Computed values

Q: What does r2SCAN give for a neutral Cd vacancy (site 6 of 6) in Cd6S2Se3Te [P3m1] (48-atom cell)?
A: The average outward relaxation of the first-neighbor shell around the defect is -0.113 Å and the maximum displacement of a host atom from its unrelaxed position is 0.363 Å.

Q: What does r2SCAN give for Lu_{Ba}⁰ (site 2 of 2) in Ba2LuInSe5 [P2_1] (periodic cell with 36 atoms)?
A: The average outward relaxation of the first-neighbor shell around the defect is -0.223 Å and the maximum displacement of a host atom from its unrelaxed position is 0.354 Å.

Task: estimate the r2SCAN+D3(BJ) result for V_{S}⁰ (site 6 of 6) in TaMoS3Se [P3m1] (periodic cell with 36 atoms).
Answer: average outward relaxation of the first-neighbor shell around the defect 0.208 Å and maximum displacement of a host atom from its unrelaxed position 0.519 Å

Q: What does r2SCAN give for V_{F}⁰ in ordered ReO3-type FeZrF6 (periodic cell with 32 atoms)?
A: The average outward relaxation of the first-neighbor shell around the defect is -0.135 Å and the maximum displacement of a host atom from its unrelaxed position is 0.318 Å.

Q: What does r2SCAN give for a neutral In-on-Ga antisite (site 3 of 6) in In2Ga6P3As5 [P1] (32-atom cell)?
A: The average outward relaxation of the first-neighbor shell around the defect is 0.134 Å and the maximum displacement of a host atom from its unrelaxed position is 0.152 Å.

Q: What does r2SCAN give for Nb_{Ta}⁰ (14-fold site) in Ta4Nb3W [P4/mmm] (periodic cell with 32 atoms)?
A: The average outward relaxation of the first-neighbor shell around the defect is -0.001 Å and the maximum displacement of a host atom from its unrelaxed position is 0.020 Å.

Task: estimate the r2SCAN result for V_{Pt}⁰ in Ta4Pt [I4/m] (periodic cell with 25 atoms).
Answer: average outward relaxation of the first-neighbor shell around the defect -0.023 Å and maximum displacement of a host atom from its unrelaxed position 0.065 Å

Task: estimate the r2SCAN result for Ca_{Ir}⁰ in CaIr4Zn8 [I4/mmm] (periodic cell with 26 atoms).
Answer: average outward relaxation of the first-neighbor shell around the defect 0.129 Å and maximum displacement of a host atom from its unrelaxed position 0.697 Å